Calculated properties

When sulfur substituted for arsenic at the interface of In0.5Al0.5As grown on In0.5Ga0.5As(001) (1.44×10¹⁴/cm²) is calculated with r²SCAN, the E(solute at interface) − E(solute in bulk In0.5Ga0.5As) is 0.02 eV, the E(solute at interface) − E(solute in bulk In0.5Al0.5As) is -0.06 eV and the energy of partitioning from In0.5Ga0.5As into In0.5Al0.5As is 0.08 eV.
When P in place of Ge at the interface of NiGe(212) on Ge(001) (1.55×10¹⁴ per cm²) is calculated with r²SCAN (remark: the contact is strongly strained; the reference site may not be converged; an idealized interface; this method failed its lab check), the solute segregation energy ΔE_seg referenced to a bulk-like site in Ge is -1.24 eV, the E(solute at interface) − E(solute in bulk NiGe) is -0.23 eV and the site energy inside NiGe with respect to that inside Ge is -1.01 eV.